Fr2Fe3S4 in Ibam
functional: r2SCAN+rVV10
formation energy: -0.93 eV atom⁻¹

HfZr2S3Se3 in P3m1
functional: r2SCAN+D3(BJ)
formation energy: -1.73 eV atom⁻¹

CuNiSbSe3 in P2_12_12_1
functional: r²SCAN
formation energy: -0.28 eV atom⁻¹

AuAg3 in P6_3/mmc
functional: LAK
remark: doubtful: it includes the strain energy of another functional's geometry
formation energy: -0.01 eV atom⁻¹

Tl2CdSnSe4 in I-42m
functional: vdW-DF3-opt2
formation energy: -0.44 eV atom⁻¹

K3Sr2AmO6 in C2/m
functional: r²SCAN
formation energy: -2.45 eV atom⁻¹

Hf2RuPdP2 in P-4m2
functional: HSE
formation energy: -0.97 eV atom⁻¹

Ba3P2Se8 in P2_1/c
functional: r2SCAN+rVV10
formation energy: -1.31 eV atom⁻¹

NbV3Te8 in Cm
functional: r2SCAN+rVV10
formation energy: -0.47 eV atom⁻¹

lead diselenide (PbSe2) in Pa-3
functional: r2SCAN+rVV10
formation energy: -0.38 eV atom⁻¹

calcium fluoride (CaF2) in Pn-3m
functional: r²SCAN
formation energy: -3.87 eV atom⁻¹
measured: CaF2 (fluorite, Fm-3m): formation enthalpy = -1219.6 kJ/mol (298.15 K)

HfSi2 in P6422
functional: r²SCAN
formation energy: -0.46 eV atom⁻¹